Computed values

Ba3 O14 P2 Te1 Zn3 (P321)
functional: DFT (PBE)
unit cell volume: 344.8 Å³
number of formula units Z: 1

Bi1 Fe1 I1 (Pmn2₁)
functional: DFT (PBEsol)
unit cell volume: 142.2 Å³
number of atoms in the cell: 6
volume per atom: 23.70 Å³

F6 Na1 Rh1 (R3̄)
functional: r2SCAN meta-GGA
remark: doubtful
unit cell volume (hexagonal axes, 24 atoms): 328.8 Å³

Ag2Cu2O3 (I41/amd)
functional: r2SCAN meta-GGA
unit cell volume: 371.2 Å³
number of atoms in the cell: 28

Co6 Ni5 Pd1 (Immm)
functional: EAM (force field)
unit cell volume (Z = 2): 273.8 Å³

Al1 Ga1 S6 Sc2 (R3)
functional: PET-OMAD-S+D3(BJ) (machine-learned potential)
unit cell volume (hexagonal axes): 557.8 Å³
number of formula units Z: 3

Na3 O2 Rb1 (P6/mmm)
functional: DFT (PBE)
unit cell volume: 105.5 Å³
number of formula units Z: 1

Sb1 V3 (Pm3̄m)
functional: r2SCAN meta-GGA
unit cell volume (4 atoms): 60.00 Å³
volume per atom: 15.00 Å³

Ge3 Sn1 (P3m1)
functional: PET-OMAD-S (machine-learned potential)
unit cell volume: 205.3 Å³
number of formula units Z: 2

C1 Ga2 Ru2 Sr2 (C2/m)
functional: r2SCAN meta-GGA
unit cell volume: 290.6 Å³
number of atoms in the cell: 14

Zr2CN (Pmmm)
functional: DFT (PBEsol)
unit cell volume (Z = 1): 49.34 Å³

As2 Cu1 Ga3 Te2 (P4̄m2)
functional: r2SCAN meta-GGA
unit cell volume: 199.5 Å³
number of formula units Z: 1